First-principles data

Compound  Symmetry  Theory  Remark  Result
MoAl7  P2/m  TPSS  -  unit-cell volume (8 atoms) 125.8 Å³
ZnFeRuTa  Imm2  DFT-PBEsol  -  volume of the conventional unit cell (Z = 2) 107.8 Å³
CdHgSeTe  Pm  DFT-r2SCAN  -  unit cell volume 258.3 Å³; number of formula units Z 2
IrCo₃N  Pm3̄m  DFT-r2SCAN  doubtful  cell volume (Z = 1) 53.59 Å³
GeSiO₄  P2₁/c  PET-OMAD-S (machine-learned potential)  -  cell volume 103.3 Å³; number of formula units Z 2
Ga₂SiO₅  P1̄  DFT-r2SCAN  -  unit-cell volume (32 atoms) 321.0 Å³
Ni₂CoFeB₂  Fmm2  DFT-PBEsol  -  unit cell volume (24 atoms) 204.1 Å³; volume per atom 8.505 Å³
In₂LiCsI₈  P3̄  r²SCAN+rVV10  -  volume of the conventional unit cell (12 atoms) 494.8 Å³; volume per atom 41.23 Å³